Simulation summary

## tetragonal thallium lanthanum molybdenum oxide (TlLaMo2O8) [P4/nnc, No. 126]
r²SCAN results
unit cell volume (24 atoms): 389.8 Å³

## orthorhombic sodium boride (NaB15) [Imma, No. 74]
vdW-DF3-opt2 results
unit cell volume (Z = 4): 502.4 Å³

## Cu8Zn2GaGe [P-1]
PBEsol results
unit cell volume (12 atoms): 148.4 Å³

## orthorhombic tantalum pentoxide [Cmmm, No. 65]
MACE-MPA-0 (machine-learned potential) results
unit cell volume (14 atoms): 198.8 Å³

## monoclinic Sc4Ga2Ge3O15 [Cc, No. 9]
PBEsol results
unit cell volume (Z = 4): 1161 Å³

## monoclinic magnesium zinc telluride (MgZn7Te8) [Pm, No. 6]
PET-MAD-S 1.6 (machine-learned potential) results
unit cell volume: 466.0 Å³
number of formula units Z: 1

## monoclinic lutetium molybdenum oxide (LuMoO4) [C2/c, No. 15]
r²SCAN+U results
unit cell volume: 281.8 Å³
number of formula units Z: 4

## orthorhombic W2O3Cl4 [Pnnm, No. 58]
r²SCAN+rVV10 results
unit cell volume: 360.0 Å³
number of atoms in the cell: 18
volume per atom: 20.00 Å³

## bcc antimony
SevenNet-0 (machine-learned potential) results
unit cell volume: 54.22 Å³
number of atoms in the cell: 2
volume per atom: 27.11 Å³

## orthorhombic scandium nickel phosphide (ScNiP) [Pnma, No. 62]
r²SCAN results
unit cell volume: 166.0 Å³
number of atoms in the cell: 12

## Ba2BiInS5 [Cmc21]
revPBE results
unit cell volume: 1048 Å³
number of atoms in the cell: 36

## orthorhombic SrPdGa3 intermetallic [Cmcm, No. 63]
PBEsol results
unit cell volume (Z = 4): 397.4 Å³
volume per atom: 19.87 Å³

## monoclinic sodium silver protactinium telluride (Na2AgPaTe4) [P2/m, No. 10]
r²SCAN+rVV10 results
unit cell volume (Z = 1): 240.2 Å³
volume per atom: 30.03 Å³

## tetragonal NaI4Br5 [I-4, No. 82]
PBE results
unit cell volume (Z = 2): 1386 Å³

## PtSn3Se4S4 [P-3m1]
r²SCAN+rVV10 results
unit cell volume: 280.3 Å³
number of formula units Z: 1
volume per atom: 23.36 Å³

## rhombohedral calcium lanthanum zirconium oxide (CaLa2ZrO6) [R-3, No. 148]
MACE-MPA-0 (machine-learned potential) results
unit cell volume (hexagonal axes): 463.4 Å³
number of atoms in the cell: 30

## zincblende cadmium selenide
r²SCAN results
unit cell volume (Z = 4): 230.9 Å³

## cubic Cr2Os intermetallic [Fd-3m, No. 227]
PET-OMat-S (machine-learned potential) results
unit cell volume (Z = 8): 296.3 Å³

## orthorhombic MnCoAlIn intermetallic [Imma, No. 74]
PET-OMat-S (machine-learned potential) results
unit cell volume: 230.5 Å³
number of atoms in the cell: 16

## trigonal Ca3SeTe2 [P-3m1, No. 164]
M06-SX results
unit cell volume: 183.4 Å³
number of formula units Z: 1

## triclinic nickel vanadium oxide (NiV9O15) [P-1, No. 2]
r²SCAN results
unit cell volume (50 atoms): 494.5 Å³
volume per atom: 9.890 Å³

## monoclinic Fe2SbAs3 [P21, No. 4]
r²SCAN+rVV10 results
unit cell volume: 200.6 Å³
number of formula units Z: 2

## orthorhombic Lu2Se2ClF [Cmcm, No. 63]
rev-vdW-DF2 results
unit cell volume (Z = 4): 576.7 Å³
volume per atom: 24.03 Å³

## trigonal magnesium cadmium sulfide (MgCd2S3) [P-3m1, No. 164]
r²SCAN+D4 results
unit cell volume (Z = 1): 115.3 Å³

## rock-salt SrSe [Fm-3m]
r²SCAN results
unit cell volume (Z = 4): 247.6 Å³
volume per atom: 30.95 Å³

## YAl3N4 [Pmc21]
r²SCAN results
unit cell volume: 191.5 Å³
number of atoms in the cell: 16

## cubic mercury zinc selenide (HgZn3Se4) [P-43m, No. 215]
PET-OMAD-S (machine-learned potential) results
unit cell volume: 190.7 Å³
number of atoms in the cell: 8
volume per atom: 23.84 Å³

## Ba7Mn16P16 [C2/m]
r²SCAN results
unit cell volume (Z = 2): 1692 Å³

## tetragonal silver gallium telluride [I-42d, No. 122]
r²SCAN results
unit cell volume: 490.6 Å³
number of atoms in the cell: 16

## Sc2Ag3 [I4/mmm]
PBEsol results
unit cell volume: 185.9 Å³
number of formula units Z: 2

## orthorhombic Nb5Bi intermetallic [Cmmm, No. 65]
r²SCAN results
unit cell volume: 227.8 Å³
number of formula units Z: 2

## orthorhombic K2Ni4Te3Se [Amm2, No. 38]
r²SCAN results
unit cell volume: 460.3 Å³
number of formula units Z: 2